| Compound | Symmetry | Theory | Total magnetic moment per formula unit [μB] |
|---|---|---|---|
| Al1 Mo2 Ti1 | P4₂/mmc | r2SCAN | 0.00 |